At the DFT-r2SCAN level, Al₈Co₄Mg (I4/mmm, tetragonal) shows a reflectance trough wavelength of 550 nm and a dip reflectivity R_dip of 41 %.
According to DFT-r2SCAN, PtZnGa (P42/mmc) (remark: metallic, and in good metals electrons carry most of the heat) has a bulk/shear modulus ratio of 8.92, a longitudinal sound velocity v_L of 3.72 km/s, a shear wave velocity of 1.16 km/s, a Debye velocity of 1.32 km/s, a Debye temperature of 152 K and a κ_min of 0.50 W m-1 K-1.
According to rev-vdW-DF2, Pb₂Se₃ (C2/m, monoclinic) (non-spin-polarized) has a heat of formation of -0.3 eV/atom.
According to DFT-r2SCAN, Ta₅LaK₂O₁₅ (P4/mbm, tetragonal) has a formation energy relative to the convex hull of 0.0 meV atom⁻¹, a cohesion energy of 7.00 eV/atom, a density ρ of 7.26 g/cm³ and a formation energy with SOC of -3.172 eV/atom.
According to r2SCAN+rVV10, Sr₄Te₂SeS (P2/m, monoclinic) has a K_0 of 42 GPa.
According to r2SCAN+rVV10 with HSE06 band edges, the point defect Br_Se in Sc₂TeSe₂ (Immm, orthorhombic) has a donor level (0/+1) above E_v of 1.32 eV and a donor level (0/+1) below E_c of 0.02 eV.
According to r2SCAN+U+rVV10, ferric oxychloride (Pmmn, orthorhombic) (temp. 600 K) has a lattice thermal conductivity of 4.4 W m-1 K-1, an isotopically pure lattice thermal conductivity of 4.4 W m-1 K-1, a lattice thermal conductivity including grain-boundary scattering (100 nm grains) of 3.1 W m-1 K-1, a phonon thermal diffusivity D_ph of 1.8 mm²/s, a volumetric heat capacity at constant volume of 2.40 MJ/(m³ K) and a heat-capacity-weighted phonon–phonon linewidth in per cent of frequency of 5.5.
At the DFT-r2SCAN level, Li₃Rb₂Cl₅ (Immm, orthorhombic) shows an E_g (r2SCAN, no SOC) of 5.31 eV.
At the DFT-r2SCAN level, Mo₄V₅Ta (P4/mmm, tetragonal) shows a C11 of 362 GPa, a C12 of 159 GPa, a C13 of 162 GPa, a C33 of 344 GPa, a C44 of 26.8 GPa and a C66 of 29.4 GPa.
According to DFT-HSE06, BaYNO (P4/mmm) has a computed minimum direct energy gap of 0.915 eV.
At the r2SCAN+rVV10 level, TlNaRb₂Cl₆ (P2₁/c, monoclinic) shows a formation energy relative to the convex hull of 0.0 meV atom⁻¹, a cohesion energy of 3.08 eV/atom, a density ρ of 3.58 g/cm³ and a formation energy with SOC of -1.774 eV/atom.
According to PET-OMat-S (machine-learned potential), Al₂Cu₃Ni₂Nb (P3m1, trigonal) has a heat of formation of -0.2 eV/atom.
At the DFT-r2SCAN level, Ti₅HfN₆ (C2/m, monoclinic) shows an interband part of Im ε(ω) at a photon energy of 0.5 eV of 62, an interband part of Im ε(ω) at a photon energy of 0.75 eV of 15, an interband part of Im ε(ω) at a photon energy of 1 eV of 6.9, an interband part of Im ε(ω) at a photon energy of 1.25 eV of 4.3, an interband part of Im ε(ω) at a photon energy of 1.5 eV of 2.8 and an interband part of Im ε(ω) at a photon energy of 2 eV of 1.8.
At the DFT-r2SCAN level, Nb₄B₂SnO (P-6m2, hexagonal) shows an average volume per atom of 14 A^3/atom.
According to DFT-HSE06, Bi₂TaHf₃As₂ (P3m1, trigonal) has an average volume per atom of 22 A^3/atom.
According to DFT-r2SCAN, Ni₂CaSiP (I4mm, tetragonal) has an average volume per atom of 15 A^3/atom.